Computed values

| compound | space group | case | functional | remark | result |
|---|---|---|---|---|---|
| BaGeSe<sub>2</sub> | C2/c, No. 15 | - | r2SCAN+rVV10 | - | electron effective mass in a direction tilted 6 degrees from the a axis 0.35 m₀; electron effective mass m<sub>e</sub>* along the b direction 0.36 m₀; electron effective mass along a direction 6° from the reciprocal axis c* 3.8 m₀ |
| SrAg<sub>2</sub>PbS<sub>4</sub> | I222, No. 23 | cell parameters taken from SrAg<sub>2</sub>GeS<sub>4</sub> | GGA-PBEsol | - | lowest ω<sub>opt</sub>(Γ) (< 0 if imaginary) 27.48 cm⁻¹ |
| (110) Hg<sub>3</sub>BeS<sub>4</sub> surface | I-42m, No. 121 | top layer HgBeS<sub>2</sub>, then S, from the bulk band edges | r²SCAN | - | CBM depth below vacuum 5.14 eV |
| RbCu<sub>2</sub>VS<sub>4</sub> | Ama2, No. 40 | point defect P<sub>S</sub> (next to 2 Cu and 1 V), 1-in-16 replacement | AM05+U | - | total magnetic moment per cell 0.995 μB |
| MnBi(10-10) deposited on RuAl(110) | - | - | r2SCAN+rVV10 | - | work of separation W<sub>sep</sub> 2.19 J/m^2; shortest distance across the interface 2.71 Å; ΔΦ (MnBi relative to RuAl) -0.402 eV |
| SrPbGeO<sub>4</sub> | P2<sub>1</sub>2<sub>1</sub>2<sub>1</sub>, No. 19 | at T = 600 K | r²SCAN | - | frequency at which the normalised accumulated lattice thermal conductivity for 100 nm crystallites reaches 50% 35 cm⁻¹; frequency at which the normalised accumulated lattice thermal conductivity for 100 nm crystallites reaches 90% 218 cm⁻¹ |
| V4WRu5 | P4/mmm | - | r²SCAN | - | CIE L* 82; CIELAB red-green coordinate a* 0.00; CIELAB b* (+ yellow, − blue) -2; C* 2 |
| Co<sub>6</sub>Cu | C2/m, No. 12 | - | SOGGA11 | - | electronic density of states near the Fermi level (within about 0.2 eV) 1.153 states/eV per atom; degree of spin polarisation around E<sub>F</sub> -70.40 %; maximum site-projected spin moment 1.597 μB |
| Ti<sub>2</sub>RhSi<sub>2</sub> | P4/mbm, No. 127 | - | PET-OMat-S (machine-learned potential) | - | formation energy per atom -0.91 eV per atom |
| Sr<sub>5</sub>Ca<sub>2</sub>Sn<sub>3</sub>N<sub>2</sub> | Cmmm, No. 65 | - | r²SCAN | - | N quadrupolar coupling constant C<sub>Q</sub> (absolute value) 0.339 MHz; frequency of the uppermost N NQR line 0.293 MHz |
| NdZrCrB<sub>6</sub> | Pbam, No. 55 | - | r²SCAN | 4f moments left out | max. atomic moment 1.66 μB; μ<sub>0M</sub> 0.00 T; modulus of the electron spin polarization P(E<sub>F</sub>) 0.00 %; ferromagnetic stabilization energy relative to the lowest competing magnetic order -73 meV per magnetic atom |
| ZnSnP<sub>14</sub> | Pnma, No. 62 | point defect N<sub>P</sub>, position 8d, fractional coordinates 0.14, 0.05, 0.12, growth limit with the lowest E<sub>form</sub> for this defect | r2SCAN with HSE06 band edges | - | E<sub>f</sub>(q = 0, E<sub>F</sub> = E<sub>VBM</sub>) 1.19 eV; E<sub>f</sub>(q = -2, E<sub>F</sub> = E<sub>VBM</sub>) 5.43 eV |